First-principles data

When FrAcS2 (R-3m) is calculated with r²SCAN+rVV10, the ∂Eg/∂p is -34.1 meV/GPa, the calculated volume deformation potential of the band gap aV is 1.32 eV, the calculated derivative of the smallest direct gap with respect to ln V is 1.85 eV and the K is 38.5 GPa.

When SCl2 (P212121, orthorhombic) is calculated with r²SCAN+rVV10, the upper limit of the phonon spectrum is 514 cm⁻¹, the highest Γ-point LO phonon wavenumber is 514 cm⁻¹, the average phonon wavenumber is 189 cm⁻¹, the TD derived from the average phonon frequency is 362 K, the maximum phonon gap is 202 cm⁻¹ and the zero-point energy (ZPE) is 35.1 meV per atom.

We ran GGA-PBEsol on K3Cl2Br (P-3m1, trigonal) and found that its a is 4.487 angstrom, its cell parameter along the c axis is 11.01 angstrom, its crystallographic density Dx is 2.319 g/cm^3 and its mean nearest-neighbour distance is 3.158 angstrom.

We ran r²SCAN on Sc4MgZn5 (P4/mmm, tetragonal) and found that its calculated band-gap energy is 0.0 eV.

When Hf2ZrTa3Cr6 (Cmmm, orthorhombic) is calculated with GGA-PBEsol, the bulk modulus K is 172 GPa.

When electron transport in Ti9SnO20 (C2/m, monoclinic) is calculated with r²SCAN with spin–orbit coupling, the maximum PF/τ at room temperature is 25 ×10¹⁰ W/(m K² s), the maximum PF/τ at 600 K is 38 ×10¹⁰ W/(m K² s) and the maximum PF/τ at 900 K is 41 ×10¹⁰ W/(m K² s).

We ran r²SCAN+rVV10 on Hf3Te5Se (R3, rhombohedral) and found that its wavenumber of the lowest-lying optical phonon at the Brillouin zone centre (negative if imaginary) is 57.89 cm⁻¹.

When CoNi2Rh9 (P4/mmm, tetragonal) is calculated with r²SCAN, the worst-axis ρ0λ is 6.65 ×10⁻¹⁶ Ω m² and the spin polarization of the current is 8 %.